Simulation summary

orthorhombic V2C (Pnma)
functional: r2SCAN
bare conduction-electron plasma energy Ep: 2.08 eV
smallest principal Drude plasma energy ħω_p: 2.01 eV
position of the lowest plasmon resonance: 12.84 eV
solar absorptance of an opaque sample: 41 %
visible light transmittance of a 10 nm film: 17 %
width of the photon-energy range with hyperbolic dispersion: 0.00 eV

tetragonal LaTa2Ir2 (I4/mmm)
functional: r2SCAN
bare conduction-electron plasma energy Ep: 4.46 eV
smallest principal Drude plasma energy ħω_p: 3.47 eV
position of the lowest plasmon resonance: 14.24 eV
solar absorptance of an opaque sample: 48 %
visible light transmittance of a 10 nm film: 22 %
width of the photon-energy range with hyperbolic dispersion: 0.00 eV

monoclinic LaCu2In2 (C2/m)
functional: r2SCAN
bare conduction-electron plasma energy Ep: 4.42 eV
smallest principal Drude plasma energy ħω_p: 4.08 eV
position of the lowest plasmon resonance: 12.27 eV
plasmonic FOM (−Re ε/Im ε) at 633 nm: 0.12
solar absorptance of an opaque sample: 41 %
visible light transmittance of a 10 nm film: 26 %

Sc2Fe3Al (P63/mmc)
functional: r2SCAN
bare conduction-electron plasma energy Ep: 1.88 eV
smallest principal Drude plasma energy ħω_p: 1.25 eV
position of the lowest plasmon resonance: 15.47 eV
plasmonic FOM (−Re ε/Im ε) at 633 nm: 0.13
solar absorptance of an opaque sample: 41 %
visible light transmittance of a 10 nm film: 22 %

tetragonal W2Ir3Ga (P4/mmm)
functional: r2SCAN
bare conduction-electron plasma energy Ep: 5.99 eV
smallest principal Drude plasma energy ħω_p: 4.97 eV
solar absorptance of an opaque sample: 40 %
visible light transmittance of a 10 nm film: 15 %
width of the photon-energy range with hyperbolic dispersion: 0.00 eV
average interband ε₂ between 800 and 2500 nm: 31

tetragonal ScRuIrSi2 (I-4m2)
functional: r2SCAN
bare conduction-electron plasma energy Ep: 4.98 eV
smallest principal Drude plasma energy ħω_p: 4.39 eV
position of the lowest plasmon resonance: 18.58 eV
solar absorptance of an opaque sample: 47 %
visible light transmittance of a 10 nm film: 27 %
width of the photon-energy range with hyperbolic dispersion: 0.00 eV

Ag5As (Cmmm)
functional: r2SCAN
bare conduction-electron plasma energy Ep: 5.64 eV
smallest principal Drude plasma energy ħω_p: 5.18 eV
plasmonic FOM (−Re ε/Im ε) at 633 nm: 0.74
solar absorptance of an opaque sample: 32 %
visible light transmittance of a 10 nm film: 29 %
width of the photon-energy range with hyperbolic dispersion: 0.00 eV

tetragonal BaCu4SnP2 (P4/mmm)
functional: r2SCAN
bare conduction-electron plasma energy Ep: 4.30 eV
smallest principal Drude plasma energy ħω_p: 3.27 eV
position of the lowest plasmon resonance: 13.01 eV
plasmonic FOM (−Re ε/Im ε) at 633 nm: 0.12
solar absorptance of an opaque sample: 50 %
visible light transmittance of a 10 nm film: 41 %

rhombohedral Ca4Ag3In (R-3m)
functional: r2SCAN
bare conduction-electron plasma energy Ep: 3.75 eV
smallest principal Drude plasma energy ħω_p: 3.55 eV
position of the lowest plasmon resonance: 10.34 eV
plasmonic FOM (−Re ε/Im ε) at 633 nm: 1.5
solar absorptance of an opaque sample: 30 %
visible light transmittance of a 10 nm film: 59 %

Mo2Rh5Pt2 (C2/m)
functional: r2SCAN
bare conduction-electron plasma energy Ep: 3.91 eV
smallest principal Drude plasma energy ħω_p: 3.39 eV
plasmonic FOM (−Re ε/Im ε) at 633 nm: 0.34
solar absorptance of an opaque sample: 26 %
visible light transmittance of a 10 nm film: 8 %
width of the photon-energy range with hyperbolic dispersion: 0.00 eV

monoclinic Y2Rh2Ge (C2/c)
functional: r2SCAN
bare conduction-electron plasma energy Ep: 3.02 eV
smallest principal Drude plasma energy ħω_p: 2.19 eV
position of the lowest plasmon resonance: 13.95 eV
solar absorptance of an opaque sample: 45 %
visible light transmittance of a 10 nm film: 28 %
width of the photon-energy range with hyperbolic dispersion: 0.00 eV

hexagonal Mg5In (P-62m)
functional: r2SCAN
bare conduction-electron plasma energy Ep: 7.06 eV
smallest principal Drude plasma energy ħω_p: 6.85 eV
position of the lowest plasmon resonance: 11.18 eV
plasmonic FOM (−Re ε/Im ε) at 633 nm: 2.6
solar absorptance of an opaque sample: 12 %
visible light transmittance of a 10 nm film: 20 %

Y2AuZn4Al3 (P-4m2)
functional: r2SCAN
bare conduction-electron plasma energy Ep: 5.20 eV
smallest principal Drude plasma energy ħω_p: 5.06 eV
position of the lowest plasmon resonance: 13.36 eV
plasmonic FOM (−Re ε/Im ε) at 633 nm: 0.04
solar absorptance of an opaque sample: 39 %
visible light transmittance of a 10 nm film: 26 %

orthorhombic Ni4AlSi (Pmc21)
functional: r2SCAN
bare conduction-electron plasma energy Ep: 2.92 eV
smallest principal Drude plasma energy ħω_p: 2.42 eV
position of the lowest plasmon resonance: 19.58 eV
plasmonic FOM (−Re ε/Im ε) at 633 nm: 0.36
solar absorptance of an opaque sample: 39 %
visible light transmittance of a 10 nm film: 30 %

monoclinic YPd2Au6 (C2/m)
functional: r2SCAN
bare conduction-electron plasma energy Ep: 5.23 eV
smallest principal Drude plasma energy ħω_p: 4.53 eV
plasmonic FOM (−Re ε/Im ε) at 633 nm: 0.29
solar absorptance of an opaque sample: 37 %
visible light transmittance of a 10 nm film: 30 %
width of the photon-energy range with hyperbolic dispersion: 0.00 eV

cubic Nb6IrAu (Pm-3)
functional: r2SCAN
bare conduction-electron plasma energy Ep: 3.07 eV
position of the lowest plasmon resonance: 15.69 eV
plasmonic FOM (−Re ε/Im ε) at 633 nm: 0.27
solar absorptance of an opaque sample: 32 %
visible light transmittance of a 10 nm film: 12 %
average interband ε₂ between 800 and 2500 nm: 69

tetragonal Ta2Co2Au (P4/mbm)
functional: r2SCAN
bare conduction-electron plasma energy Ep: 3.08 eV
smallest principal Drude plasma energy ħω_p: 2.55 eV
position of the lowest plasmon resonance: 16.41 eV
solar absorptance of an opaque sample: 46 %
visible light transmittance of a 10 nm film: 18 %
width of the photon-energy range with hyperbolic dispersion: 0.00 eV

tetragonal Sc5Sb4Te (I4/m)
functional: r²SCAN+rVV10
bare conduction-electron plasma energy Ep: 3.22 eV
position of the lowest plasmon resonance: 15.94 eV
solar absorptance of an opaque sample: 58 %
visible light transmittance of a 10 nm film: 31 %
width of the photon-energy range with hyperbolic dispersion: 0.00 eV
average interband ε₂ between 800 and 2500 nm: 9.4

rhombohedral Sc3Hf5As8 (R-3m)
functional: r2SCAN
bare conduction-electron plasma energy Ep: 4.81 eV
smallest principal Drude plasma energy ħω_p: 4.67 eV
position of the lowest plasmon resonance: 18.92 eV
solar absorptance of an opaque sample: 50 %
visible light transmittance of a 10 nm film: 41 %
width of the photon-energy range with hyperbolic dispersion: 0.00 eV

trigonal Au4In3Sn3 (P3m1)
functional: r2SCAN
bare conduction-electron plasma energy Ep: 5.57 eV
smallest principal Drude plasma energy ħω_p: 4.34 eV
position of the lowest plasmon resonance: 11.97 eV
plasmonic FOM (−Re ε/Im ε) at 633 nm: 1.0
solar absorptance of an opaque sample: 23 %
visible light transmittance of a 10 nm film: 17 %

tetragonal MgZrSb (P4/nmm)
functional: r2SCAN
bare conduction-electron plasma energy Ep: 2.99 eV
smallest principal Drude plasma energy ħω_p: 0.72 eV
position of the lowest plasmon resonance: 15.63 eV
solar absorptance of an opaque sample: 57 %
visible light transmittance of a 10 nm film: 24 %
width of the photon-energy range with hyperbolic dispersion: 0.41 eV

tetragonal Mg5RhAu4 (P4/mmm)
functional: r2SCAN
bare conduction-electron plasma energy Ep: 6.59 eV
smallest principal Drude plasma energy ħω_p: 5.59 eV
position of the lowest plasmon resonance: 14.45 eV
plasmonic FOM (−Re ε/Im ε) at 633 nm: 1.6
solar absorptance of an opaque sample: 19 %
visible light transmittance of a 10 nm film: 26 %

orthorhombic YScPt2 (Amm2)
functional: r2SCAN
bare conduction-electron plasma energy Ep: 4.56 eV
smallest principal Drude plasma energy ħω_p: 3.49 eV
position of the lowest plasmon resonance: 11.81 eV
solar absorptance of an opaque sample: 45 %
visible light transmittance of a 10 nm film: 25 %
width of the photon-energy range with hyperbolic dispersion: 0.00 eV

Ag5Au5Al2 (C2/m)
functional: r2SCAN
bare conduction-electron plasma energy Ep: 6.78 eV
smallest principal Drude plasma energy ħω_p: 6.49 eV
plasmonic FOM (−Re ε/Im ε) at 633 nm: 1.8
solar absorptance of an opaque sample: 20 %
visible light transmittance of a 10 nm film: 36 %
width of the photon-energy range with hyperbolic dispersion: 0.00 eV

Zr10RhSb5 (I422)
functional: r2SCAN
bare conduction-electron plasma energy Ep: 2.13 eV
smallest principal Drude plasma energy ħω_p: 1.40 eV
position of the lowest plasmon resonance: 17.20 eV
plasmonic FOM (−Re ε/Im ε) at 633 nm: 0.18
solar absorptance of an opaque sample: 44 %
visible light transmittance of a 10 nm film: 35 %

tetragonal Sc2Mg2Ag2AuZn (P-4m2)
functional: r2SCAN
bare conduction-electron plasma energy Ep: 5.06 eV
position of the lowest plasmon resonance: 11.62 eV
plasmonic FOM (−Re ε/Im ε) at 633 nm: 0.67
solar absorptance of an opaque sample: 35 %
visible light transmittance of a 10 nm film: 45 %
width of the photon-energy range with hyperbolic dispersion: 0.00 eV

monoclinic Ba2MgAg6In (C2/m)
functional: r2SCAN
bare conduction-electron plasma energy Ep: 3.18 eV
smallest principal Drude plasma energy ħω_p: 2.50 eV
position of the lowest plasmon resonance: 8.05 eV
plasmonic FOM (−Re ε/Im ε) at 633 nm: 1.0
solar absorptance of an opaque sample: 31 %
visible light transmittance of a 10 nm film: 40 %

orthorhombic Ca2Pd4Sb3 (Cmce)
functional: r2SCAN
bare conduction-electron plasma energy Ep: 3.36 eV
smallest principal Drude plasma energy ħω_p: 3.13 eV
position of the lowest plasmon resonance: 12.29 eV
plasmonic FOM (−Re ε/Im ε) at 633 nm: 0.27
solar absorptance of an opaque sample: 42 %
visible light transmittance of a 10 nm film: 41 %

orthorhombic TiNbAs (Pmmn)
functional: r2SCAN
bare conduction-electron plasma energy Ep: 3.41 eV
smallest principal Drude plasma energy ħω_p: 2.64 eV
position of the lowest plasmon resonance: 19.71 eV
solar absorptance of an opaque sample: 41 %
visible light transmittance of a 10 nm film: 20 %
width of the photon-energy range with hyperbolic dispersion: 0.00 eV

rhombohedral SrMg4ZnIn2 (R-3m)
functional: r2SCAN
bare conduction-electron plasma energy Ep: 4.16 eV
smallest principal Drude plasma energy ħω_p: 2.87 eV
position of the lowest plasmon resonance: 10.97 eV
plasmonic FOM (−Re ε/Im ε) at 633 nm: 0.81
solar absorptance of an opaque sample: 26 %
visible light transmittance of a 10 nm film: 14 %

Sr2PdAg3 (Pmm2)
functional: r2SCAN
bare conduction-electron plasma energy Ep: 4.82 eV
smallest principal Drude plasma energy ħω_p: 3.99 eV
position of the lowest plasmon resonance: 6.90 eV
plasmonic FOM (−Re ε/Im ε) at 633 nm: 0.33
solar absorptance of an opaque sample: 42 %
visible light transmittance of a 10 nm film: 38 %

triclinic Cu5Ga4 (P-1)
functional: r2SCAN
bare conduction-electron plasma energy Ep: 7.85 eV
smallest principal Drude plasma energy ħω_p: 6.59 eV
position of the lowest plasmon resonance: 15.40 eV
plasmonic FOM (−Re ε/Im ε) at 633 nm: 1.2
solar absorptance of an opaque sample: 21 %
visible light transmittance of a 10 nm film: 23 %